Hg3Cd4Te6I2 [Cm, no. 8], (310)-oriented surface
functional: r2SCAN
E_surf: 0.16 J m-2

HfMoO4 [C2/m], at 600 K
functional: r2SCAN+U
phonon frequency at 50% of cumulative κ_lat (grain size 100 nm): 113 cm^-1
phonon frequency at 90% of cumulative κ_lat (grain size 100 nm): 293 cm^-1

Y2AgGa [P4/mmm], on the lattice of Y2CuGa
functional: AM05
electronic density of states near the Fermi level (within about 0.2 eV): 0.713 states/eV per atom
⟨v_F⟩: 3.337 10⁵ m/s

HgCo(SeCN)4 [I-4]
functional: r2SCAN
bulk modulus B: 10 GPa

Pt5NiSb [P4/mmm, no. 123]
functional: SOGGA11
cell volume per atom: 16.5 Å3/atom

AgCu2Bi [Pmmn, no. 59]
functional: PET-OMat-S (machine-learned potential)
remark: without LO-TO splitting
highest phonon wavenumber at q = 0 (without LO–TO splitting): 188 cm^-1

NbSn3S8 [P-3m1], at 2 GPa
functional: HSE06+D3(BJ)
calculated electronic band gap: 0.00 eV

LaNb2O6 [C2/m, no. 12]
functional: r2SCAN
elastic stiffness C46: 23.6 GPa

Ca2MnPt3Ge4 [P-4m2, no. 115]
functional: r2SCAN
magnitude of C_Q(Mn): 12.4 MHz
highest zero-field quadrupole resonance frequency of the Mn nuclei: 3.71 MHz

Ga2Al2AsSb3 [P1, no. 1], neutral Ga-on-Al antisite defect (next to 1 As and 3 Sb), 32 atoms/cell
functional: r2SCAN
mean outward displacement of first-shell atoms from the defect site: -0.007 Å
largest displacement of a host atom: 0.012 Å

Ba9In4N [I4/m, no. 87]
functional: r2SCAN
Ba 5p electron count per atom (filled states): 6.0
occupied Ba 5p band center relative to the Fermi level: -14.13 eV
In 5s electron count per atom (filled states): 1.7
occupied In 5s band center relative to the Fermi level: -4.83 eV
In 5p electron count per atom (filled states): 3.1
occupied In 5p band center relative to the Fermi level: -0.65 eV

RaCu2SnTe4 [P3121, no. 152], temperature: 300
functional: r2SCAN+rVV10
κ_L along the highest-κ direction at 300 K (r2SCAN, BTE): 0.82 W/(m·K)
lattice contribution to the thermal conductivity at 300 K (directional average, single isotope per element, r2SCAN + BTE): 0.77 W/(m·K)
4-phonon to total scattering rate ratio for heat-carrying modes (phonon BTE, r2SCAN, 300 K): 10.5 %
phonon mean free path at which the normalized cumulative κ_L reaches 0.5 (BTE with r2SCAN, T = 300 K): 38.4 nm
lattice thermal conductivity κ_a at 300 K from r2SCAN BTE calculations: 0.75 W/(m·K)
lattice thermal conductivity along the b axis at 300 K (BTE, r2SCAN): 0.75 W/(m·K)